Q: What does PET-OMAD-S (machine-learned potential) give for AlInPSb [P3m1, trigonal]?
A: The volume of the conventional unit cell is 108.5 Å³ and the number of atoms in the cell is 4.

Q: What does r²SCAN give for IrNi3Zr2Si4 [P-4m2, tetragonal]?
A: The volume of the conventional unit cell (10 atoms) is 139.7 Å³.

Q: What does r²SCAN+SOC give for CdZnSi2Sb4 [I-4]?
A: The volume of the conventional unit cell (16 atoms) is 462.2 Å³.

Task: estimate the r²SCAN+rVV10 result for Rb2GeTe5 [I4/mcm, tetragonal].
Answer: volume of the conventional unit cell (32 atoms) 1140 Å³

Task: estimate the PBEsol+D3(BJ) result for zinc blende InSb.
Answer: volume of the conventional unit cell (8 atoms) 272.1 Å³

Q: What does r²SCAN give for GaPd2Mg [Fm-3m, cubic]?
A: The volume of the conventional unit cell (Z = 4) is 238.2 Å³.

Task: estimate the EAM (force field) result for MoW2 [C2/m, monoclinic].
Answer: volume of the conventional unit cell (12 atoms) 190.5 Å³

Task: estimate the SevenNet-0 (machine-learned potential) result for Ba3HfZr2As6 [C2/m].
Answer: volume of the conventional unit cell (24 atoms) 660.6 Å³ and volume per atom 27.53 Å³